At the DFT-HSE06 level, Na₃LiNiTeO₆ (No. 5) shows a magnitude of the largest Ni magnetic moment within atomic spheres of 1.72 Bohr magnetons.
According to DFT-r2SCAN, the (110) surface of Gd2Au2Sn (P4/mbm) (ending in half a plane of Gd over 2 Sn) has a workfunction of 3.9 eV.
According to DFT-r2SCAN, Bi₃W₂SbO₁₂ (No. 1) has an effective mass of holes at 7° to the bc-plane normal of 2.2 mₑ, a hole effective mass mh* at 7° from [010] of 4.5 mₑ and a hole eff. mass (2° from ab-plane normal) of 19 mₑ.
According to DFT-r2SCAN, intermetallic Ba₂ZnSn₃ (No. 25) has a formation energy of -0.6 eV per atom.
According to DFT-r2SCAN, Li3CoH6 (C2/m) has a mean atomic volume of 7 Å³/atom.
At the DFT-r2SCAN level, praseodymium cobalt boride (PrCo₂B₂) (No. 139) shows an average Bader volume per Pr atom of 19.1 Å^3, an average Bader volume per Co atom of 11.4 Å^3 and an average Bader volume per B atom of 11.2 Å^3.
At the PET-OMAD-S (machine-learned potential) level, cesium magnesium arsenide (CsMg₄As₃) (No. 123) shows a lowest zone-center optical phonon frequency (negative if imaginary) of 41.83 cm⁻¹, an orientation-averaged phonon thermal conductivity at 300 K of 1.816 W/(m·K), a κL perpendicular to c at 300 K of 2.467 W/(m·K), a lattice contribution to the c-axis thermal conductivity at 300 K of 0.516 W/(m·K) and a Tr(κL)/3 at 300 K with zero isotopic mass variance of 1.863 W/(m·K).
According to DFT-r2SCAN, Ti3GeN2 (P63/mmc) has a main component Vzz of the EFG tensor at Ge of -20.3 ×10²¹ V/m², a ηQ(Ge) of 0.00, a magnitude of CQ(Ge) of 96.0 MHz, a highest Ge NQR frequency of 16.0 MHz, a main component Vzz of the EFG tensor at N of -0.11 ×10²¹ V/m² and a ηQ(N) of 0.00.
According to DFT-r2SCAN, an Y₃Si₅ contact on InGaAs₂(110) has an interfacial energy σ of -0.05 J/m².
According to DFT-r2SCAN, scandium indium nitride (Sc₃InN₂) (No. 194) has an electron-phonon coupling parameter λep of 0.28, a relative contribution of the three lowest phonon branches to λ of 30 %, a SC transition temperature (Tc) of 0.00 K, an anisotropic superconducting transition temperature of 0.11 K, a phonon-enhanced Sommerfeld coefficient of 6.3 mJ/(K² mol of formula units) and a D(EF) including both spins of 0.35 per eV per atom.
According to r²SCAN+rVV10, Ga₂O₃(01−12) (corundum structure) covered by Ni(001) (remark: this method failed a lab check: a work of adhesion's change between two substrates) has an interfacial work of separation of 1.99 J/m², a work of adhesion Wad (at most 2γ_metal) of 1.99 J/m² and a contact angle θ of 109 degrees.
According to DFT-HSE06, a tellurium interstitial in ordered Mg₀.₅Cd₀.₅Te (No. 26) (remark: further charges may be stable) has a double donor level (2+/1+) above Ev of 0.20 eV, a double donor level (2+/1+) below Ec of 2.21 eV, a donor level (1+/0) above Ev of 0.48 eV, a donor level (1+/0) below Ec of 1.94 eV, a transition level (0/2−) above Ev of 2.37 eV and a transition level (0/2−) below Ec of 0.04 eV.